Simulation summary

PET-OMAD-S (machine-learned potential) gives triclinic Pb4ZrHf (P-1) a unit-cell volume of 296.5 Å³ and a number of formula units Z of 2. DFT (PBEsol) gives Ba5SrLa2In8 (I4/mmm) a unit-cell volume of 1092 Å³ and a number of formula units Z of 2. r2SCAN meta-GGA predicts that Sc5Co (P-1) has a unit-cell volume (6 atoms) of 129.6 Å³ and a volume per atom of 21.60 Å³. r2SCAN meta-GGA predicts that trigonal Sn2Pb3MgS6 (P3m1) has a unit-cell volume of 293.2 Å³, a number of atoms in the cell of 12 and a volume per atom of 24.44 Å³. PBE+U gives Mg2FeAs2O8 (P21/c) a unit-cell volume (Z = 2) of 365.8 Å³. DFT-LDA gives B1 gallium arsenide a unit-cell volume (Z = 4) of 145.5 Å³. HISS predicts that orthorhombic Ga2TiZr5C2 (Amm2) has a unit-cell volume of 340.9 Å³ and a number of formula units Z of 2. r2SCAN+rVV10 gives monoclinic Cu4OI2 (C2) a unit-cell volume of 3171 Å³, a number of formula units Z of 22 and a volume per atom of 20.59 Å³. MACE-MPA-0 (machine-learned potential) gives tetragonal scandium tantalate (ScTaO4) (P-4m2) a unit-cell volume of 64.59 Å³, a number of formula units Z of 1 and a volume per atom of 10.77 Å³. BEEF-vdW predicts that tetragonal Au2Ni (I4/mmm) has a unit-cell volume (6 atoms) of 96.24 Å³. r2SCAN meta-GGA gives monoclinic Ga6IrY2 (C2/m) a unit-cell volume (18 atoms) of 330.7 Å³. MACE-MPA-0 (machine-learned potential) gives rhombohedral Sn2GaCuO6 (R3) a unit-cell volume (hexagonal axes, 30 atoms) of 352.7 Å³.